First-principles data

Within MACE-MPA-0 (machine-learned potential), Au1 Sn1 (P6/mmm) (remark: doubtful: it relaxed to a cell whose proportions differ from the given one's by over 8%) is found to have a unit cell volume of 149.5 Å³ and a number of formula units Z of 3.